Simulation summary

| crystal | space group | system | theory | remark | result |
|---|---|---|---|---|---|
| Zr3Ge2SiN8 | R3m | - | DFT-r2SCAN | - | theoretical band-gap energy 0.00 eV |
| Bi$_4$Ba$_7$O | C2/m, monoclinic | - | DFT-HSE06 | - | theoretical direct gap E$_g$^dir 1.38 eV; theoretical SOC-corrected band gap 1.08 eV; theoretical direct band gap with SOC 1.11 eV |
| InSbV$_2$O$_8$ | P2, monoclinic | - | AK13 | - | CBM effective mass 2.36 m₀ |
| DyCoO3 | Pnma | - | r2SCAN+U | - | specific heat at constant volume at 298 K 0.345 J/(g K) |
| Mg4Pt3Au | P4/mmm | (100) surface, ending in half a plane of Mg over Pt3Au | DFT-r2SCAN | - | surface energy γ 1.70 J m⁻² |
| Ga$_2$Ir$_2$Y | I4/mmm, tetragonal | - | DFT-r2SCAN | - | unscreened Drude ħω_p 4.81 eV; lowest bare plasma energy over all polarisations 4.13 eV; energy of the lowest plasmon mode 14.74 eV; solar absorptance at zero transmittance 46 %; T$_{lum}$ (film thickness 10 nm) 25 %; spectral extent of optical hyperbolicity 0.00 eV |
| ReNd$_3$O$_7$ | Cmcm, orthorhombic | (101) surface, outermost layer O, subsurface O and O | DFT-r2SCAN | - | mean E$_{surf}$ 0.98 J m⁻²; directionally averaged mean tensile surface stress f 0.7 N/m |
| PtIr$_2$Mg$_3$La$_3$ | P-62m, hexagonal | - | DFT-r2SCAN | - | V$_{zz}$(La) -1.45 ×10²¹ V/m²; La quadrupolar coupling constant C$_Q$ (absolute value) 7.20 MHz; highest ν$_{NQR}$(La) 1.53 MHz; V$_{zz}$(Mg) 0.74 ×10²¹ V/m²; asymmetry parameter of the electric field gradient at Mg 0.63 |
| GaCuSeS | Cc, monoclinic | - | DFT-r2SCAN | - | 1D u$_{rms}$(Cu) at 298 K 0.121 Å; 1D u$_{rms}$(Ga) at 298 K 0.093 Å; 1D u$_{rms}$(Se) at 298 K 0.090 Å; 1D u$_{rms}$(S) at 298 K 0.091 Å |
| rhombohedral TiBaO$_3$ | R3m, rhombohedral | substitutional nitrogen impurity at the oxygen site (NO), at the defect's most favorable μ limit | r2SCAN with HSE06 band edges | - | formation energy at the VBM for charge state 0 2.12 eV; formation energy at the VBM for charge state -1 3.77 eV |
| Zn$_{12}$AgPd$_3$ | P4/mmm, tetragonal | - | DFT-r2SCAN | - | product of resistivity and electron mean free path along the least favourable axis 9.44 ×10⁻¹⁶ Ω m² |
| MgNbFe4 | F-43m | - | DFT-r2SCAN | - | shear modulus μ 88 GPa; modulus of elasticity in tension 219 GPa |
| Zn$_4$YCd | P6/mmm, hexagonal | - | optPBE-vdW | - | average volume per atom 19.0 A^3/atom |
| PdAgRbSe$_2$ | P2$_1$/m, monoclinic | - | DFT-HSE06 | - | theoretical direct gap E$_g$^dir 1.60 eV |
| Au$_2$BaP$_4$ | Fddd, orthorhombic | (013) surface, outermost layer P, subsurface P and BaAu$_2$ | DFT-r2SCAN | - | work function Φ 4.28 eV |
| Fm-3m Au(111) on R-3m SmSI(0001) | - | - | r2SCAN+rVV10 with HSE06 band edges | this method failed a lab check: a barrier's change between two metals on one substrate; 4f levels left out | electron barrier height 0.835 eV; hole barrier height 2.34 eV |